Simulation summary

Formula, Space group, Method, Result
K4InBr2Cl3, C2/m, DFT-HSE06, cell volume (Z = 2) 686.6 Å³
Cd2Ga2O5, R3m, MACE-MPA-0 (machine-learned potential), cell volume (hexagonal axes) 354.7 Å³; number of atoms in the cell 27
Cd4Zn3Se7, Imm2, PET-OMAD-S+D3(BJ) (machine-learned potential), cell volume (Z = 2) 691.6 Å³
FeAl2F9, P-3m1, PET-OMat-S (machine-learned potential), cell volume 155.7 Å³; number of atoms in the cell 12; volume per atom 12.98 Å³
LaHoSiO4Te, Pbcm, DFT-r2SCAN, cell volume 498.6 Å³; number of formula units Z 4
LaMnAl, Imma, MACE-MPA-0 (machine-learned potential), cell volume 251.0 Å³; number of atoms in the cell 12
Tl6ThI10, C2/m, r2SCAN+rVV10, cell volume (Z = 2) 1518 Å³; volume per atom 44.66 Å³
Ti2NiCd5, I4/mmm, DFT-r2SCAN, cell volume (16 atoms) 287.2 Å³